SrCuInTe3 in P21/m (at 300 K) was studied in r2SCAN+rVV10, where its 3rd-order/2nd-order force ratio in percent for thermal displacements with classical statistics equals 26, its four-phonon scattering as a percentage of all scattering of heat-carrying phonons equals 9 and its wave-like tunneling share of κL in percent equals 18.
intermetallic Cr₃RhIr₄ in I4/mmm, No. 139 was studied in r2SCAN meta-GGA, where its unsigned on-site spin magnetic moment (Cr, w/ SOC) equals 2.58 μ_B, its unsigned on-site spin magnetic moment (Rh, w/ SOC) equals 0.42 μ_B and its unsigned on-site spin magnetic moment (Ir, w/ SOC) equals 0.18 μ_B.
HfMo₂(111) on a BeO(0001)A substrate was studied in r2SCAN+rVV10 with HSE06 band edges (remark: this method failed a lab check: a barrier's change between two metals on one substrate), where its Schottky barrier height for electrons equals 4.88 eV and its Schottky barrier height for holes equals 4.72 eV.
copper gallium telluride (CuGa₂Te₄) in P4̄2m, No. 111 was studied in r2SCAN+rVV10, where its plasma energy equals 2.85 eV, its rms band velocity at the Fermi level equals 4.24 ×10⁵ m/s, its ρ·λ equals 26.9 ×10⁻¹⁶ Ω m², its min. plasma freq. equals 2.22 eV, its highest plasma frequency ωp in any direction equals 3.11 eV and its ρλ product along the best axis equals 23.5 ×10⁻¹⁶ Ω m².
Within r2SCAN+rVV10, Ni(001) on Y2O3(110) (bixbyite structure) (remark: this method failed a lab check: a work of adhesion's change between two substrates) is found to have an ideal work of separation of 1.66 J/m2, a min(W_sep, 2γ_metal) of 1.66 J/m2 and an equilibrium wetting angle θeq of 115 °.
strontium magnesium oxide (Sr₃MgO) in Pm3̄m, No. 221 was studied in r2SCAN+rVV10 (remark: the magnetic order is undecided), where its maximum local magnetic moment equals 0.08 μ_B, its magnetization equals 0.03 T and its spin polarization ratio at the Fermi energy (absolute value) equals 14 %.
Within DFT (PBEsol), a (10-10) film of intermetallic Y₃NiIn₅ (film thickness ~13 Å, plane indexed on the ordered lattice) is found to have an electron work function of 3.67 eV.
Pd(001) on SrO-ended SrTiO3(001) (cubic perovskite structure) was studied in r2SCAN+rVV10 (remark: this method failed a lab check: a work of adhesion's change between two substrates), where its ideal work of separation equals 1.15 J/m2, its min(W_sep, 2γ_metal) equals 1.15 J/m2 and its equilibrium wetting angle θeq equals 117 °.